Simulation summary

| Compound | Symmetry | Functional | Result |
|---|---|---|---|
| Y3GeO2 | Immm | r2SCAN | unit cell volume 212.2 Å³; number of formula units Z 2 |
| PtCu | Cmmm | MACE-MPA-0 (machine-learned potential) | unit cell volume (4 atoms) 56.79 Å³ |